Computed values

Within PET-OMat-S (machine-learned potential), Sc₂AgS₄ (space group I4/mmm) is found to have a cell volume (Z = 2) of 305.5 Å³.
Within DFT (r2SCAN), In₃Pd₂TiZr₂ (space group Amm2) is found to have a conventional cell volume of 315.2 Å³ and a number of formula units Z of 2.
HgGd (space group Pm3̄m) was studied in DFT (r2SCAN), where its cell volume V equals 51.92 Å³, its number of atoms in the cell equals 2 and its volume per atom equals 25.96 Å³.
Within DFT (PBEsol), GaAg₂Mg₆ (space group P3̄m1) is found to have a volume of the conventional unit cell of 172.7 Å³, a number of formula units Z of 1 and a volume per atom of 19.18 Å³.
ordered Sc₀.₂₅In₀.₂₅Al₀.₅N (space group C2/m) was studied in DFT (PBEsol), where its volume of the conventional unit cell equals 161.0 Å³ and its number of atoms in the cell equals 16.
CPN₃ (space group R3̄c) was studied in hybrid DFT (HSE06), where its unit cell volume (hexagonal axes) equals 204.3 Å³ and its number of formula units Z equals 6.
Within DFT (PBEsol), AlB3N4 (space group R3m) is found to have a unit-cell volume (hexagonal axes) of 167.5 Å³ and a number of atoms in the cell of 24.
Within DFT (r2SCAN), CeRh3B2 (space group P6/mmm) is found to have a unit cell volume (Z = 1) of 79.92 Å³.
Within optB88-vdW, MoNi3 (space group Pmmn) is found to have a volume of the conventional unit cell (8 atoms) of 95.19 Å³.
Within DFT (PBEsol), ZnCd₄SeTe₄ (space group R3m) is found to have a unit cell volume (hexagonal axes) of 951.4 Å³ and a number of formula units Z of 3.
Within MACE-MPA-0 (machine-learned potential), orthorhombic Sr₂Si (space group Pnma) is found to have a unit-cell volume (Z = 4) of 389.5 Å³.
layered perovskite TiLaKO₄ was studied in DFT (r2SCAN), where its unit cell volume (Z = 2) equals 198.7 Å³ and its volume per atom equals 14.19 Å³.
GeSSe (space group I2₁2₁2₁) was studied in DFT (PBEsol), where its unit-cell volume (Z = 4) equals 301.7 Å³.
Within r2SCAN+D3(BJ), Sr2HfSnO6 (space group I4/m) is found to have a unit cell volume (Z = 2) of 267.0 Å³.
Ga₂Co₂Ce (space group I4/mmm) was studied in DFT (PBEsol), where its cell volume V equals 158.5 Å³ and its number of formula units Z equals 2.
Within r2SCAN+rVV10, TaRb₂SCl₅ (space group I4mm) is found to have a unit cell volume (18 atoms) of 492.1 Å³ and a volume per atom of 27.34 Å³.
Within DFT (r2SCAN), Ta₃HfGe₄As₃Se (space group P4mm) is found to have a volume of the unit cell of 208.9 Å³ and a number of atoms in the cell of 12.
Within DFT (PBEsol), FeV₃Ta₂ (space group R3̄m) is found to have a conventional cell volume (hexagonal axes, 18 atoms) of 252.9 Å³ and a volume per atom of 14.05 Å³.
Within PET-MAD-S 1.6 (machine-learned potential), In₂CTe (space group R3m) is found to have a volume of the conventional unit cell (hexagonal axes) of 298.0 Å³, a number of atoms in the cell of 12 and a volume per atom of 24.83 Å³.
51R-SiC (space group R3m) was studied in r2SCAN+D3(BJ), where its conventional cell volume (hexagonal axes) equals 1044 Å³, its number of atoms in the cell equals 102 and its volume per atom equals 10.23 Å³.
Within DFT (r2SCAN), Ba3Ir2O9 (space group R-3c) is found to have a cell volume V (hexagonal axes) of 1226 Å³ and a number of atoms in the cell of 84.
VIn₁₅Se₁₆S₈ (space group Cm) was studied in r2SCAN+rVV10, where its unit-cell volume (Z = 2) equals 2602 Å³.
NaClO₄ (space group F4̄3m) was studied in DFT (PBE), where its unit cell volume (24 atoms) equals 412.3 Å³.
Within DFT-LDA, ordered Rb₀.₅K₀.₅Br (space group P4/mmm) is found to have a volume of the conventional unit cell (4 atoms) of 119.7 Å³.
Within SevenNet-0 (machine-learned potential), InGd₃C (space group Pm3̄m) is found to have a cell volume (5 atoms) of 123.7 Å³.
LuAsTe (space group P4/nmm) was studied in BEEF-vdW, where its unit-cell volume equals 148.2 Å³ and its number of formula units Z equals 2.
Zn₅Mg₃S₈ (space group R3m) was studied in DFT (PBEsol), where its unit cell volume (hexagonal axes) equals 980.3 Å³, its number of formula units Z equals 3 and its volume per atom equals 20.42 Å³.
Pd₃Ni₃Fe₂ (space group Pmmm) was studied in DFT (r2SCAN), where its volume of the unit cell (8 atoms) equals 101.5 Å³.
CuZnCdMgO₄ (space group Pm) was studied in SevenNet-l3i5 (machine-learned potential), where its volume of the conventional unit cell equals 106.5 Å³ and its number of formula units Z equals 1.
PtMoTi₂Si₄ (space group Pm) was studied in PET-MAD-S 1.6 (machine-learned potential), where its cell volume V equals 119.1 Å³ and its number of atoms in the cell equals 8.
Within DFT (r2SCAN), TaNiIr2 (space group P4/mmm) is found to have a cell volume V (Z = 1) of 56.20 Å³ and a volume per atom of 14.05 Å³.
Within DFT (PBE), SnF₃ (space group Imma) is found to have a unit cell volume (32 atoms) of 869.1 Å³.